First-principles data

Y3ScO6 in Ia-3 | r²SCAN shifted to the HSE06 gap | RI (long-wavelength limit): 1.92 | clamped-ion dielectric permittivity ε(∞): 3.67 | index of refraction n for 589 nm light: 1.95 | Abbe number Vd: 41 | direct absorption onset at α = 1 μm⁻¹: 5.42 eV | calculated absorption threshold measured from the band-gap energy: 0.05 eV
C14H12N2O4 in P-1 | r²SCAN+rVV10 shifted to the HSE06 gap | RI (long-wavelength limit): 1.82 | clamped-ion dielectric permittivity ε(∞): 3.30 | index of refraction n for 589 nm light: 1.89 | birefringence in the long-wavelength limit: 0.491 | birefringence at a wavelength of 589 nm: 0.591 | Abbe number Vd: 14
Sr4PbTe5 in I4/mmm | r²SCAN shifted to the HSE06 gap+SOC | RI (long-wavelength limit): 2.90 | clamped-ion dielectric permittivity ε(∞): 8.42 | index of refraction n for 589 nm light: 3.04 | birefringence in the long-wavelength limit: 0.386 | birefringence at a wavelength of 589 nm: 0.184 | direct absorption onset at α = 1 μm⁻¹: 1.17 eV
Rb3BeF5 in I4/mcm | r²SCAN shifted to the HSE06 gap | RI (long-wavelength limit): 1.43 | clamped-ion dielectric permittivity ε(∞): 2.04 | index of refraction n for 589 nm light: 1.43 | birefringence in the long-wavelength limit: 0.001 | birefringence at a wavelength of 589 nm: 0.001 | Abbe number Vd: 110